First-principles data

Calculations on SrMnInCl5 (C2/c) with r2SCAN+U+rVV10 yield an energy above the hull (EAH) of 97 meV per atom and a ρ_calc of 2.90 g/cm^3.